Computed values

With r²SCAN with HSE06 band edges, we obtain for the O(i) defect in monoclinic AlNbO4 a charge-state transition level (1+/0) referenced to the VBM of 1.13 eV, a charge-state transition level (1+/0) under the CBM of 3.54 eV, a charge-state transition level (0/1-) referenced to the VBM of 2.37 eV, a charge-state transition level (0/1-) under the CBM of 2.30 eV, a charge-state transition level (1-/2-) referenced to the VBM of 2.50 eV and a charge-state transition level (1-/2-) under the CBM of 2.18 eV.

With r²SCAN with HSE06 band edges, we obtain for the H(i) defect in beta-Cs2O4S a charge-state transition level (1+/1-) referenced to the VBM of 4.04 eV and a charge-state transition level (1+/1-) under the CBM of 2.98 eV.

Calculations on the H(i) defect in tetragonal Er2Ge2O7 with HSE06 (remark: 4f levels left out) yield a charge-state transition level (1+/1-) referenced to the VBM of 4.39 eV and a charge-state transition level (1+/1-) under the CBM of 1.38 eV.

With HSE06, we obtain for a H(i)-Pt(Si) pair in Si-I (remark: at or just beyond a band edge in HSE06) a charge-state transition level (1-/2-) referenced to the VBM of 1.24 eV and a charge-state transition level (1-/2-) under the CBM of -0.09 eV.

Calculations on the V(C) defect in trigonal CSi (P3m1, #156) (on the 1c lattice site with fractional coordinates 2/3, 1/3, 0.95) with HSE06 yield a charge-state transition level (2+/1+) referenced to the VBM of 1.59 eV, a charge-state transition level (2+/1+) under the CBM of 1.04 eV, a charge-state transition level (1+/0) referenced to the VBM of 1.70 eV and a charge-state transition level (1+/0) under the CBM of 0.93 eV.

Calculations on the V(Ti) defect in brookite (O2Ti) with r²SCAN with HSE06 band edges yield a charge-state transition level (4+/3+) referenced to the VBM of 0.75 eV, a charge-state transition level (4+/3+) under the CBM of 3.12 eV, a charge-state transition level (1+/1-) referenced to the VBM of 1.38 eV and a charge-state transition level (1+/1-) under the CBM of 2.49 eV.

Calculations on K vacancy in K3PaSn2S6 (C2/m) (site 4g at 0 0.32 0) with HSE06 yield a charge-state transition level (0/1-) referenced to the VBM of 0.02 eV and a charge-state transition level (0/1-) under the CBM of 2.04 eV.

Calculations on S on O's site next to Sc on Hf's site in monoclinic HfO2 (P21/c) with r2SCAN (remark: a level of S_O–Sc_Hf may be missing) yield a charge-state transition level (3+/1+) referenced to the VBM of 0.91 eV and a charge-state transition level (1+/1-) referenced to the VBM of 1.56 eV.

Calculations on a H(i)-V(Mo) pair in molybdenite (MoS2) (P63/mmc, #194) with HSE06 yield a charge-state transition level (0/1-) referenced to the VBM of 0.37 eV, a charge-state transition level (0/1-) under the CBM of 1.07 eV, a charge-state transition level (1-/2-) referenced to the VBM of 0.92 eV and a charge-state transition level (1-/2-) under the CBM of 0.51 eV.